We ran PBEsol on the sodium bismuth titanium oxide NaBiTi$_2$O$_6$ in P4/mmm and found that its unit cell volume (10 atoms) is 115.1 Å³ and its volume per atom is 11.51 Å³.
We ran PBE on MnCoSeTe in P3m1 and found that its cell volume V (Z = 1) is 74.79 Å³.
We ran PBEsol on Au$_3$AlSbP in P2$_1$/m and found that its cell volume (12 atoms) is 225.7 Å³.
We ran PET-OMat-S (machine-learned potential) on BaLaSi$_2$Ge$_2$ in P$\bar{3}$m1 and found that its unit-cell volume (6 atoms) is 150.9 Å³.
We ran r²SCAN on Ag2MgSnS4 in I-42m and found that its conventional cell volume (Z = 2) is 381.1 Å³.
We ran PBEsol on intermetallic MgPb in P$\bar{6}$m2 and found that its unit cell volume is 51.67 Å³ and its number of formula units Z is 1.
We ran r²SCAN on stannite Cu$_2$CdGeS$_4$ and found that its unit cell volume is 316.6 Å³, its number of atoms in the cell is 16 and its volume per atom is 19.79 Å³.
We ran LDA on GeSi$_2$ in Imm2 and found that its volume of the unit cell is 246.3 Å³ and its number of atoms in the cell is 12.
We ran r2SCAN+rVV10 on InSbS$_3$ in R$\bar{3}$ and found that its unit cell volume (hexagonal axes) is 732.0 Å³, its number of formula units Z is 6 and its volume per atom is 24.40 Å³.
We ran r²SCAN on the cesium rubidium gold hydride CsRbAuH$_3$ in P6$_3$/mmc and found that its unit cell volume is 289.4 Å³ and its number of atoms in the cell is 12.
We ran PET-OMat-S (machine-learned potential) on the cesium barium zinc sulfide Cs$_2$BaZn$_2$S$_4$ in C2/m and found that its unit cell volume (Z = 2) is 562.9 Å³.
We ran r²SCAN on LaSc2GaO6 in R3 and found that its unit cell volume (hexagonal axes, 30 atoms) is 360.3 Å³.
We ran r²SCAN on the potassium molybdenum oxide K$_2$Mo$_3$O$_{10}$ in Pnma and found that its volume of the conventional unit cell (60 atoms) is 900.0 Å³.
We ran r²SCAN on Ag2CdSiTeS3 in Cm and found that its volume of the conventional unit cell (16 atoms) is 387.2 Å³.
We ran PBEsol on intermetallic CoCu$_3$ in P$\bar{6}$m2 and found that its unit cell volume is 44.21 Å³ and its number of formula units Z is 1.
When the barium gold silicide BaAu$_2$Si in P6$_3$/mmc is calculated with HSE06, the volume of the unit cell (8 atoms) is 199.6 Å³.
When Ba$_3$FeSb$_2$O$_6$ in P$\bar{3}$m1 is calculated with r²SCAN, the unit cell volume (12 atoms) is 204.9 Å³ and the volume per atom is 17.08 Å³.
When SiGe$_2$N$_4$ in P2$_1$/m is calculated with PBEsol, the cell volume V (Z = 2) is 163.8 Å³.
When Zn2MnO3 in Cm is calculated with r2SCAN+U, the volume of the conventional unit cell is 295.7 Å³ and the number of formula units Z is 4.
We ran PBEsol on the strontium gold germanide SrAu$_3$Ge in P4/nmm and found that its unit cell volume is 215.1 Å³, its number of formula units Z is 2 and its volume per atom is 21.51 Å³.
We ran PET-OMAD-S (machine-learned potential) on zinc blende GaP and found that its conventional cell volume (Z = 4) is 160.8 Å³.
When V3NiC3 in Cmcm is calculated with PBE, the cell volume (28 atoms) is 244.4 Å³.
We ran r²SCAN on Er$_2$NO in R$\bar{3}$m (remark: not the ground state) and found that its unit cell volume (hexagonal axes) is 165.9 Å³ and its number of formula units Z is 3.
We ran r²SCAN on intermetallic AuPdSn in Imm2 and found that its volume of the unit cell (6 atoms) is 120.1 Å³.